Simulation summary

* BaCaPdO₃ [#12]: HSE calculated direct band gap 2.40 eV, calculated band gap including spin-orbit coupling 2.10 eV
* Li3MoO3F3 [R3]: r²SCAN (remark: without LO-TO splitting) ω_max(Γ) 937 1/cm